| Formula | Space group | System | Functional | Remark | Result |
|---|---|---|---|---|---|
| Fe solute in Cu | - | - | r²SCAN | - | pure-metal stacking-fault energy 51.1 mJ/m²; solute relaxation volume 1.30 Å^3 |
| CaGa2S4 (calcium gallium sulfide) | Fddd | N_{S}, Wyckoff position 32h (0.0, 0.34, 0.5) | HSE06 | - | E(−/0) - E_VBM 0.92 eV; E_CBM - E(−/0) 3.03 eV |
| Zr4Ga2Al9Si (zirconium gallium aluminum silicide) | Pmmm | - | r²SCAN | - | ΔEf -0.5 eV atom⁻¹ |
| RbLiSO4 | P2_1/c | - | r²SCAN | - | Li quadrupolar coupling constant CQ (absolute value) 0.050 MHz; Li NQR frequency ν_NQR (highest line) 0.026 MHz; sulfur electric field gradient (Vzz) 0.22 ×10²¹ V/m²; ηQ(S) 0.34; S quadrupolar coupling constant CQ (absolute value) 0.363 MHz; S NQR frequency ν_NQR (highest line) 0.185 MHz |
| LiPaI6 | C2 | - | HSE06 | - | calculated E_gap 2.4 eV |
| intermetallic CuAl5 | P2/m | in the AgAl5 lattice | LDA | - | electronic DOS in a window of about ±0.2 eV centered on the Fermi energy 0.390 states/eV per atom |
| Pt6SnPb | R-3m | 2 + 2 superlattice | rMS-RPBEl | doubtful: it includes the strain energy of another functional's geometry | ΔEf -0.2 eV atom⁻¹ |
| SrAg2Se2 | R-3m | - | GGA-PBEsol | without LO-TO splitting | highest phonon wavenumber at q = 0 (without LO–TO splitting) 150 cm⁻¹ |
| BaIrO2 | Cmcm | +2% biaxial strain in the (010) plane, other dimensions held | rVV10+SOC | - | electronic DOS in a window of about ±0.2 eV centered on the Fermi energy 0.422 states/eV per atom |
| intermetallic Y2Mg3Cu4 | C2/m | - | r²SCAN | - | bulk modulus B0 67 GPa |
| intermetallic SrAg5Bi3 | Pnma | - | r²SCAN | - | average volume per atom 25 Å^3/atom |
| Bi2WO4(TeO3)2 | C2/c | H_{i} | r²SCAN+rVV10 with HSE06 band edges | further charges may be stable | E(−/+) - E_VBM 3.14 eV; E_CBM - E(−/+) 0.77 eV |
| intermetallic MnCoIr2 | I-4m2 | - | r²SCAN | - | average Bader charge of Mn 0.89 e; average Bader charge of Co 0.34 e; average Bader charge of Ir -0.61 e |
| PrRh2Si2 (praseodymium rhodium silicide) | I4/mmm | - | r²SCAN | - | rhodium electric field gradient (Vzz) -2.66 ×10²¹ V/m²; ηQ(Rh) 0.00; silicon electric field gradient (Vzz) 1.78 ×10²¹ V/m²; ηQ(Si) 0.00 |
| intermetallic CaLaRhPd | Amm2 | - | r²SCAN | - | imaginary part of the interband dielectric function at 0.5 eV 44; imaginary part of the interband dielectric function at 0.75 eV 47; imaginary part of the interband dielectric function at 1 eV 42; imaginary part of the interband dielectric function at 1.25 eV 34; imaginary part of the interband dielectric function at 1.5 eV 21; imaginary part of the interband dielectric function at 2 eV 18 |
| KNaZnP2O7 | P2_1/c | - | r²SCAN | - | electron effective mass mn* (density of states) 0.53 m₀; 300 K effective density of conduction-band states NC 9.6e+18 per cm³; spacing of the two lowest CBs 0.84 eV; hole mass 12 m₀; hole DOS effective mass 14 m₀; Nv at 300 K 1.3e+21 per cm³ |
| BaMg2Ti2O7 (barium magnesium titanium oxide) | Imm2 | (010)-oriented surface, O-terminated, with 2 Mg beneath, from the bulk band edges | r²SCAN | - | surface EA 3.4 eV |
| Ni6PtO8 | Fm-3m | - | r²SCAN+U+rVV10 | - | ΔEf -1.1 eV atom⁻¹ |
| Lu2S3 | R-3m | - | rev-vdW-DF2 | - | harmonic average of the effective mass of holes over crystal directions 0.734 m₀ |
| TlIF4 | C2/c | - | r²SCAN | - | mh at 2° to [001] 5.1 m₀; effective mass of holes in the b direction 5.5 m₀; m* of holes at 2° from the normal to (100) 40 m₀ |
| Cs2Te2S(010) | P2_1 | - | r²SCAN+rVV10 | - | surface energy 0.2 J/m² |
| BeSnAsP | I2_12_12_1 | Sb_{Sn} | r²SCAN with HSE06 band edges | further charges may be stable | ZPL (h⁺ capture at q = 0) 0.96 eV; Franck-Condon shift dFC for capture of a hole by a center of charge 0 0.24 eV; average phonon energy for hole capture in charge state 0 31 meV; lower bound on the Huang–Rhys factor S for hole capture in charge state 0 7.7; classical energy barrier for hole capture by multiphonon emission at charge 0 0.54 eV; peak emission energy Eem for hole capture at charge 0 (if radiative) 0.72 eV |
| Ag2Ga2Te3Se | C2 | - | an optimally tuned hybrid (PBE-based, with a spin-orbit correction) | - | calculated difference between the minimum direct gap and the fundamental gap with the optimally tuned hybrid functional 0.00 eV |
| Ir2InSi2 (iridium indium silicide) | I4/mmm | - | r²SCAN | - | bulk modulus B0 166 GPa |
| CsRbHfCl6 | P-31c | - | r²SCAN + SOC | - | magnitude of the valence-band spin splitting 0.00 meV; spin-splitting parameter α of the valence band 0.00 eV Å; SOC-induced conduction-band spin splitting 0.00 meV; conduction-band spin-splitting coefficient α 0.00 eV Å |
| RbLi2PuCl6 (rubidium lithium plutonium chloride) | R-3 | - | r²SCAN+rVV10 | - | electron effective mass mn* (density of states) 17 m₀; 300 K effective density of conduction-band states NC 1.8e+21 per cm³; energy separation to the next conduction band of the same spin 0.03 eV; ΔE from CBM to opposite-spin CBM 1.63 eV; hole DOS effective mass 23 m₀; Nv at 300 K 2.7e+21 per cm³ |
| Pd7ZnBi2As2 (palladium zinc bismuth arsenide) | C2/m | - | r²SCAN | - | density of states at the Fermi level with spin-orbit coupling 0.42 per eV per atom |
| Au4GeBi | F-43m | - | r²SCAN | - | density 14.4 g/cm3 |
| RbVP2S7 | C2 | - | r²SCAN | - | a-axis lattice constant 8.627 Å; lattice parameter b 9.688 Å; unit cell dimension c 6.608 Å |
| La2MnZnN (lanthanum manganese zinc nitride) | P4/mmm | - | r²SCAN | - | ε′(633 nm) -3.5; ε2 at 633 nm 17 |
| sursassite (Mn2Al3Si3O11(OH)3) | - | - | revPBE+D3 | D3 may have made this false | Mn spin moment 4.16 μB |
| K2Ni2TeO6 | C2/m | - | r²SCAN+U | - | closest Te–O contact distance 1.95 Å; closest Ni–O contact distance 2.10 Å; closest K–O contact distance 2.66 Å |